First-principles data

beta-erbium dihydride was studied in SevenNet-0 (machine-learned potential), where its volume of the conventional unit cell (Z = 4) equals 135.0 Å³.
Within DFT-r2SCAN, Nb2MoSi (P42/mmc, No. 131) is found to have a conventional cell volume of 126.6 Å³ and a number of atoms in the cell of 8.